Simulation summary

r²SCAN with HSE06 band edges predicts that P_Si in enstatite (MgSiO₃) (direct coordinates 0.05 0.73 0.66, Wyckoff symbol 8c) has a zero-phonon line for hole capture in charge state 0 of 5.15 eV, a d_FC (hole capture, initial charge state 0) of 3.36 eV, a mean phonon energy E_ph for capture of a hole by the 0 charge state of 62 meV, a lower limit of the Huang-Rhys parameter for hole capture at q = 0 of 54.3, a classical activation barrier to radiationless hole capture at a centre of charge 0 of 0.24 eV and a PL peak position for radiative hole capture by the 0 charge state of 1.78 eV.
r²SCAN+rVV10 with HSE06 band edges predicts that Al_Zn in ZnTe (space group P6₃mc) (on the 2b lattice site, (x, y, z) = (1/3, 2/3, 0.75)) has a zero-phonon line for hole capture in charge state -1 of 1.86 eV, a d_FC (hole capture, initial charge state -1) of 0.60 eV, a PL peak position for radiative hole capture by the -1 charge state of 1.25 eV and an emission linewidth at 300 K for hole capture by the -1 charge state of 0.42 eV.
r²SCAN with HSE06 band edges gives C on Al's site in rhombohedral Al4C3 (space group R-3m) (site 6c at 0 0 0.13) a zero-phonon line for hole capture in charge state 0 of 1.93 eV, a d_FC (hole capture, initial charge state 0) of 0.25 eV, a mean phonon energy E_ph for capture of a hole by the 0 charge state of 79 meV, a lower limit of the Huang-Rhys parameter for hole capture at q = 0 of 3.2, a classical activation barrier to radiationless hole capture at a centre of charge 0 of 2.81 eV and a PL peak position for radiative hole capture by the 0 charge state of 1.68 eV.
r²SCAN with HSE06 band edges predicts that Sr_Si in alpha-Si₃N₄ (direct coordinates 0.08 0.51 0, Wyckoff symbol 6c) has a zero-phonon line energy E_ZPL for capture of an electron by the defect with charge -1 of 2.96 eV, a lattice relaxation energy for electron capture by the -1 charge state of 0.87 eV, a mean phonon energy ħω for electron capture at q = -1 of 91 meV, a Huang–Rhys factor (lower bound) for electron capture in the -1 charge state of 9.5, a classical electron capture barrier ΔE_b (initial charge -1) of 1.26 eV and a peak photon energy emitted if electron capture by the -1 charge state is radiative of 2.09 eV.
r²SCAN+rVV10 with HSE06 band edges gives Vac_Ga in GaTeCl (space group Pnnm) (remark: further charges may be stable) a zero-phonon line energy E_ZPL for capture of an electron by the defect with charge 0 of 1.75 eV, a lattice relaxation energy for electron capture by the 0 charge state of 0.29 eV, a mean phonon energy ħω for electron capture at q = 0 of 24 meV and a peak photon energy emitted if electron capture by the 0 charge state is radiative of 1.47 eV.
r²SCAN with HSE06 band edges predicts that Al_Sc in cubic Sc₂O₃ (space group Ia3̄) (Wyckoff site 8a, x = 0, y = 0, z = 0) has a zero-phonon line energy E_ZPL for capture of an electron by the defect with charge +1 of 5.02 eV, a lattice relaxation energy for electron capture by the +1 charge state of 1.14 eV, a mean phonon energy ħω for electron capture at q = +1 of 60 meV, a Huang–Rhys factor (lower bound) for electron capture in the +1 charge state of 18.8, a classical electron capture barrier ΔE_b (initial charge +1) of 3.33 eV and a peak photon energy emitted if electron capture by the +1 charge state is radiative of 3.89 eV.
r²SCAN with HSE06 band edges predicts that P on Ga's site in CuPt-ordered InGaP2 (space group R3m) has a zero-phonon line for hole capture in charge state 0 of 0.85 eV, a d_FC (hole capture, initial charge state 0) of 0.19 eV, a mean phonon energy E_ph for capture of a hole by the 0 charge state of 30 meV, a lower limit of the Huang-Rhys parameter for hole capture at q = 0 of 6.2, a classical activation barrier to radiationless hole capture at a centre of charge 0 of 0.59 eV and a PL peak position for radiative hole capture by the 0 charge state of 0.66 eV.
r²SCAN+rVV10 with HSE06 band edges gives Vac_Cd in CdSe (space group P6₃mc) (on the 2b lattice site, (x, y, z) = (1/3, 2/3, 0.25)) (remark: further charges may be stable) a zero-phonon line energy E_ZPL for capture of an electron by the defect with charge -1 of 0.57 eV, a lattice relaxation energy for electron capture by the -1 charge state of 0.40 eV, a mean phonon energy ħω for electron capture at q = -1 of 13 meV, a Huang–Rhys factor (lower bound) for electron capture in the -1 charge state of 31.0 and a classical electron capture barrier ΔE_b (initial charge -1) of 0.02 eV.
r²SCAN+rVV10 with HSE06 band edges predicts that Vac_Bi in anti-K2NiF4-type Ca₄Bi₂O has a zero-phonon line energy E_ZPL for capture of an electron by the defect with charge +2 of 1.04 eV, a lattice relaxation energy for electron capture by the +2 charge state of 0.32 eV, a mean phonon energy ħω for electron capture at q = +2 of 25 meV, a Huang–Rhys factor (lower bound) for electron capture in the +2 charge state of 12.8, a classical electron capture barrier ΔE_b (initial charge +2) of 0.40 eV and a peak photon energy emitted if electron capture by the +2 charge state is radiative of 0.72 eV.
r²SCAN+rVV10 with HSE06 band edges predicts that Vac_S in K₂ThSeS₂ (space group C2/m) (remark: further charges may be stable) has a zero-phonon line for hole capture in charge state +1 of 1.97 eV, a d_FC (hole capture, initial charge state +1) of 0.77 eV, a mean phonon energy E_ph for capture of a hole by the +1 charge state of 20 meV, a lower limit of the Huang-Rhys parameter for hole capture at q = +1 of 38.7, a classical activation barrier to radiationless hole capture at a centre of charge +1 of 0.46 eV and a PL peak position for radiative hole capture by the +1 charge state of 1.20 eV.
r²SCAN with HSE06 band edges gives Ca on Y's site in Gd2S3-type Y2O3 (space group Pnma) (site 4c at 0.18 0.25 0.2) a zero-phonon line energy E_ZPL for capture of an electron by the defect with charge 0 of 3.41 eV, a lattice relaxation energy for electron capture by the 0 charge state of 1.35 eV, a mean phonon energy ħω for electron capture at q = 0 of 61 meV, a Huang–Rhys factor (lower bound) for electron capture in the 0 charge state of 22.0, a classical electron capture barrier ΔE_b (initial charge 0) of 0.78 eV and a peak photon energy emitted if electron capture by the 0 charge state is radiative of 2.06 eV.
r²SCAN with HSE06 band edges predicts that Oᵢ in ordered Mg₀.₅Hg₀.₅O (space group R3̄m) has a zero-phonon line energy E_ZPL for capture of an electron by the defect with charge +1 of 2.42 eV, a lattice relaxation energy for electron capture by the +1 charge state of 0.59 eV, a peak photon energy emitted if electron capture by the +1 charge state is radiative of 1.83 eV and a luminescence band width at 300 K for capture of an electron by the defect with charge +1 of 0.53 eV.